Calculated properties

trirutile nickel tantalate; r²SCAN+U; rms displacement along one axis at 0 K (Ni) 0.039 Å; rms displacement along one axis at 0 K (Ta) 0.030 Å; rms displacement along one axis at 0 K (O) 0.053 Å